Simulation summary

r2SCAN meta-GGA gives lead pyroarsenate (C2/m, monoclinic) a ΔH_f of -1.4 eV per atom.
OFR2 predicts that CaAg2Se2 (P-3m1) has a ΔH_f of -0.9 eV per atom.
r2SCAN meta-GGA gives CuMgGe2O6 (C2/c) a ΔH_f of -1.8 eV per atom.
r2SCAN meta-GGA predicts that Cu2Ni7Ca3 (R-3m, rhombohedral) has a ΔH_f of -0.1 eV per atom.
r2SCAN meta-GGA gives Ca2YW2O8(AsO4) (I41/a) a ΔH_f of -2.8 eV per atom.
r2SCAN+U predicts that zircon-type titanium orthosilicate has a ΔH_f of -3.1 eV per atom.
BEEF-vdW gives Hf2Ta2C3 (I4/mmm) (remark: doubtful: it includes the strain energy of another functional's geometry) a ΔH_f of -0.7 eV per atom.
r2SCAN meta-GGA predicts that VZrN (P3m1, trigonal) has a ΔH_f of -1.0 eV per atom.